Simulation summary

orthorhombic TiAuGa intermetallic (Immm) by DFT (r2SCAN) => states at Fermi level with spin-orbit coupling 0.45 per eV per atom
Zr4ZnSn (P4/mcc) by DFT (r2SCAN) => states at Fermi level with spin-orbit coupling 0.97 per eV per atom
Ca4Ga2Sn5 (P2/m) by DFT (r2SCAN) => states at Fermi level with spin-orbit coupling 0.39 per eV per atom
Au8Zn2Sn (C2/m) by DFT (r2SCAN) => states at Fermi level with spin-orbit coupling 0.32 per eV per atom
tetragonal TaCrPt$_6$ intermetallic (P4/mmm) by DFT (r2SCAN) => states at Fermi level with spin-orbit coupling 0.63 per eV per atom, cohesive energy with spin-orbit coupling 5.79 eV/atom
Sr2U3S8 (C2/m) by r2SCAN+rVV10 => states at Fermi level with spin-orbit coupling 0.33 per eV per atom
monoclinic ordered Ba$_{2.5}$Sr$_{0.5}$Au$_2$ (C2/m) by DFT (r2SCAN) => states at Fermi level with spin-orbit coupling 0.66 per eV per atom
triclinic manganese rhenium oxide Mn$_3$ReO$_6$ (P1) by r2SCAN+U => states at Fermi level with spin-orbit coupling 0.06 per eV per atom
MnTaTe2 (Cmce) by r2SCAN+rVV10 => states at Fermi level with spin-orbit coupling 0.30 per eV per atom
tetragonal Mg$_2$TaAl$_5$ intermetallic (I4/mmm) by DFT (r2SCAN) => states at Fermi level with spin-orbit coupling 0.40 per eV per atom, cohesive energy with spin-orbit coupling 3.71 eV/atom
orthorhombic tungsten chromium boride W$_3$Cr$_3$B$_4$ (Amm2) by DFT (r2SCAN) => states at Fermi level with spin-orbit coupling 0.43 per eV per atom, cohesive energy with spin-orbit coupling 6.14 eV/atom
monoclinic potassium strontium platinum oxide KSrPtO$_3$ (C2/m) by DFT (r2SCAN) => states at Fermi level with spin-orbit coupling 0.49 per eV per atom
monoclinic HfMn$_2$Pd$_8$ intermetallic (C2/m) by DFT (r2SCAN) => states at Fermi level with spin-orbit coupling 0.45 per eV per atom
Zr3Te (I-4) by DFT (r2SCAN) => states at Fermi level with spin-orbit coupling 0.70 per eV per atom
hexagonal Sc$_3$Co$_2$IrSn$_3$ intermetallic (P$\bar{6}$2m) by DFT (r2SCAN) => states at Fermi level with spin-orbit coupling 0.43 per eV per atom
monoclinic titanium tantalum selenide TiTa$_2$Se$_4$ (C2/m) by DFT (r2SCAN) => states at Fermi level with spin-orbit coupling 0.47 per eV per atom